Simulation summary

Task: estimate the DFT (PBEsol) result for InGaCdO4 (R3m) (at the lattice parameters of InGaZnO4) (remark: doubtful).
Answer: mean electronic relative permittivity 4.718 and long-wavelength refractive index (mean over directions) 2.172

Task: estimate the DFT (r2SCAN) result for La5LiS8 (I-4).
Answer: mean electronic relative permittivity 6.888, long-wavelength refractive index (mean over directions) 2.624 and birefringence (extraordinary less ordinary index) 0.024

Q: What does EV93 give for Al2GeSe (I-42d) ((001) in-plane biaxial strain of +1%)?
A: The mean electronic relative permittivity is 9.620 and the long-wavelength refractive index (mean over directions) is 3.102.

As measured, unstrained MgTiO3 (geikielite (hexagonal), R-3) has a refractive index of 2.19 (mean index).
Q: What does r2SCAN+D3(BJ)-ATM give for geikielite (MgTiO3) (R-3) (+1% biaxial strain in the (11-20) plane)?
A: The mean electronic relative permittivity is 4.373 and the long-wavelength refractive index (mean over directions) is 2.091.

Task: estimate the DFT (LDA) result for Ca3PbS4 (P4/mmm) (at a pressure of 4 GPa) (remark: doubtful).
Answer: mean electronic relative permittivity 8.460 and long-wavelength refractive index (mean over directions) 2.909

Q: What does DFT (PBEsol) give for InGaTeS5 (P1) (remark: doubtful: it relaxed to a cell whose proportions differ from the given one's by over 8%)?
A: The mean electronic relative permittivity is 7.077 and the long-wavelength refractive index (mean over directions) is 2.660.

Task: estimate the r2SCAN+D3(BJ) result for Cs2ScAlTe4 (C2).
Answer: mean electronic relative permittivity 4.514 and long-wavelength refractive index (mean over directions) 2.125

Q: What does DFT (r2SCAN) give for SrZrO3 (R-3)?
A: The mean electronic relative permittivity is 3.745, the long-wavelength refractive index (mean over directions) is 1.935 and the birefringence (extraordinary less ordinary index) is -0.114.

Measurements on GaP (F-43m) find a refractive index of 3.31 (visible). Measurements on GaP (cubic, F-43m) find an electronic permittivity of 8.8.
Q: What does DFT (PBEsol) give for 2H-GaP (remark: doubtful)?
A: The mean electronic relative permittivity is 10.37 and the long-wavelength refractive index (mean over directions) is 3.220.

In experiments on unstrained Bi2O3 (α (bismite), P21/c), the refractive index is 2.42 (at 589 nm).
Task: estimate the r2SCAN+D4 result for bismite (Bi2O3) ((001) in-plane biaxial strain of +0.8%).
Answer: mean electronic relative permittivity 5.846 and long-wavelength refractive index (mean over directions) 2.418

Q: What does r2SCAN+D4 give for Bi4O7 (P-1) ((100) in-plane biaxial strain of +1.5%)?
A: The mean electronic relative permittivity is 6.013 and the long-wavelength refractive index (mean over directions) is 2.452.

Q: What does DFT (r2SCAN) give for ordered Rb1.5K0.5S (P-4m2)?
A: The mean electronic relative permittivity is 2.970, the long-wavelength refractive index (mean over directions) is 1.723 and the birefringence (extraordinary less ordinary index) is 0.001.

Q: What does DFT (PBEsol) give for Cs3RbCu2P2 (Pm) ((100) in-plane biaxial strain of -2.4%) (remark: doubtful)?
A: The mean electronic relative permittivity is 7.322 and the long-wavelength refractive index (mean over directions) is 2.706.

Task: estimate the DFT (r2SCAN) result for Cu2ZnI3Cl (Cm).
Answer: mean electronic relative permittivity 4.716 and long-wavelength refractive index (mean over directions) 2.172

Task: estimate the DFT (PBEsol) result for ScBi3As4O16 (P2).
Answer: mean electronic relative permittivity 5.205 and long-wavelength refractive index (mean over directions) 2.281